Formula & Symmetry & Case & Method & Remark & Result \\
\hline
BaCaMgSe$_3$ & Cmcm, no. 63 & - & r2SCAN+rVV10 & - & quadrupole coupling size (Ca) 0.263 MHz; highest NQR line (Ca) 0.051 MHz; field gradient Vzz (Mg) -0.84 ×10²¹ V/m²; field gradient's asymmetry (Mg) 0.42; quadrupole coupling size (Mg) 4.04 MHz; highest NQR line (Mg) 1.18 MHz \\
Ca in Al at 500 K & - & - & r²SCAN & - & free energy of segregation to grain boundaries -1.18 eV; segregation energy at the deepest site -1.44 eV; volume added per dissolved atom 17.4 Å³ \\
La$_2$FeZnO$_6$ & R$\bar{3}$, no. 148 & Sr substitutional on La, substituted fraction x = 1/8 & r2SCAN+rVV10 & - & net spin moment of the cell 14.99 μB; largest spin moment on one atom 3.285 μB \\
ZrAg$_4$ & - & (110)-cut slab, t$_{film}$ ≈ 14 Å, surface ∥ parent {210}_cubic & GGA-PBEsol & - & work function 4.6 eV \\
Hf$_3$MnPt$_{12}$ & P4/mmm, no. 123 & - & r²SCAN & - & field gradient Vzz (Mn) 0.47 ×10²¹ V/m²; field gradient's asymmetry (Mn) 0.00; quadrupole coupling size (Mn) 3.76 MHz; highest NQR line (Mn) 1.13 MHz \\
SrPtF$_6$ & P$\bar{3}$1c, no. 163 & - & r²SCAN & - & nearest neighbours (Pt–F) 1.94 Å; nearest neighbours (Sr–F) 2.44 Å \\
Y$_2$Al$_2$Ge & Cmcm, no. 63 & - & r²SCAN & - & mean Bader basin volume (Y) 17.5 Å³; mean Bader basin volume (Al) 20.3 Å³; mean Bader basin volume (Ge) 33.8 Å³ \\
BeSe$_2$ & Pnnm, no. 58 & under an applied pressure of 4 GPa & HSE & - & volume 17 Å³/atom \\
Cu$_2$PuO$_2$(PO$_4$)$_2$ & C2/m, no. 12 & - & r2SCAN+U & - & electrons per atom (filled shells, Cu 3d) 9.2; band centre from the valence band top (filled shells, Cu 3d) -3.50 eV; electrons per atom (filled shells, Pu 6d) 1.5; band centre from the valence band top (filled shells, Pu 6d) -3.86 eV; electrons per atom (filled shells, Pu 5f) 4.8; band centre from the valence band top (filled shells, Pu 5f) -1.51 eV \\
CuHfVO5 & P-1 & - & r²SCAN & - & largest atomic moment 0.32 μB \\
SrGaH$_5$ & Pnma, no. 62 & - & r²SCAN & - & electron Frohlich coupling 2.48; electron polaron binding 160 meV; electron polaron mass 1.3 m_e; hole Frohlich coupling 5.53; mean longitudinal polar phonon 61 meV \\
SnHgZn$_3$S$_3$Te$_2$ & Cm, no. 8 & - & MACE-MPA-0+D3(BJ) (machine-learned potential) & - & lowest optical phonon at the zone centre (negative if imaginary) 21.67 cm⁻¹ \\
a-Al$_{0.67}$La$_{0.33}$O$_{1.5}$ & - & - & r2SCAN+rVV10 & a learned potential made the glass & Cahill-Pohl minimum thermal conductivity at 300 K 0.99 W/(m K); Cahill-Pohl minimum thermal conductivity at high temperature 1.1 W/(m K); longitudinal speed of sound 5.55 km/s; transverse speed of sound 2.88 km/s \\
Y$_3$BiOF$_{10}$ & Pm, no. 6 & - & r²SCAN & - & net magnetic moment 0.0 μB/atom \\
CdHg$_2$S$_3$ & Imm2, no. 44 & (100) surface plane, film 12.4 angstroms in thickness & HSE & - & surface electron affinity 4.7 eV \\
Ag2ZnGeS2Se2 & Fmm2 & - & GGA-PBEsol & - & lowest optical phonon at the zone centre (negative if imaginary) 36.81 cm⁻¹ \\
Ca2SrSn2O7 & I4/mmm & - & BEEF-vdW & - & formation energy -2.4 eV/atom \\
Hf$_4$SbAs$_2$P & P$\bar{6}$m2, no. 187 & - & r²SCAN & metallic, and in good metals electrons carry most of the heat & bulk over shear modulus 1.85; longitudinal sound speed 4.66 km/s; transverse sound speed 2.61 km/s; mean sound speed 2.90 km/s; Debye temperature 317 K; minimum lattice thermal conductivity 0.74 W/(m K) \\
Cd2CoPtN & P4/mmm & - & RPA@r2SCAN & - & formation energy 0.2 eV/atom \\
MgNiIrSn & F$\bar{4}$3m, no. 216 & - & r²SCAN & - & permittivity at 633 nm (ε1) -0.60; permittivity at 633 nm (ε2) 13 \\
Li6O(PO4)Cl & F-43m & holes & HSE06+SOC & The holes are so heavy that they may hop rather than move in bands, which the calculation assumes & highest power factor over relaxation time (300 K) 3.4 ×10¹⁰ W/(m K² s); highest power factor over relaxation time (600 K) 3.7 ×10¹⁰ W/(m K² s); highest power factor over relaxation time (900 K) 4.2 ×10¹⁰ W/(m K² s) \\
Ruddlesden-Popper Sr2TiO4 & I4/mmm & Li on Sr's site & HSE & - & transition level above valence band (+1/-1) 0.85 eV; transition level below conduction band (+1/-1) 2.67 eV \\
TlLaGeSe$_4$ & Pbca, no. 61 & Sb substitutional on Ge & r2SCAN+rVV10 with HSE06 band edges & further charges may be stable & transition level above valence band (+1/-1) 1.08 eV; transition level below conduction band (+1/-1) 0.91 eV \\
Ca$_2$Rh$_3$In & P6$_3$/mmc, no. 194 & - & r²SCAN & - & formation energy -0.5 eV/atom \\